Ni2AlZr2N5 (P-1)
functional: DFT (r2SCAN)
total magnetic moment: 0.00 μB per formula unit

hexagonal Hf₆NiSb₂ (No. 189)
functional: DFT (r2SCAN)
total magnetic moment: 0.00 μB per formula unit

rhombohedral Zn₂NCl (No. 166)
functional: DFT (r2SCAN)
total magnetic moment: 0.00 μB per formula unit

orthorhombic SrIBr (No. 62)
functional: optB86b-vdW
total magnetic moment: 0.00 μB per formula unit

tetragonal Hf₃Co₂Au (No. 123)
functional: DFT (r2SCAN)
total magnetic moment: 0.00 μB per formula unit

triclinic RhZr₇Sn₁₅WO₄₈ (No. 1)
functional: DFT (r2SCAN)
total magnetic moment: 3.00 μB per formula unit

cubic LuNi₂Bi (No. 225)
functional: DFT (r2SCAN)
total magnetic moment: 0.00 μB per formula unit

orthorhombic Li₃MnO₄ (No. 31)
functional: r2SCAN+U
remark: the magnetic order is undecided
total magnetic moment: 2.0 μB per formula unit

L12 NiPt₃
functional: DFT (r2SCAN)
remark: doubtful; other calculations of this phase find no net moment
total magnetic moment: 1.79 μB per formula unit

orthorhombic AlSiO₂(BO₃) (No. 29)
functional: r2SCAN+rVV10
total magnetic moment: 0.00 μB per formula unit

K4Np3S8 (R-3m)
functional: r2SCAN+rVV10
total magnetic moment: 0.00 μB per formula unit

orthorhombic K₃Au₂ (No. 62)
functional: DFT (PBE)
total magnetic moment: 0.00 μB per formula unit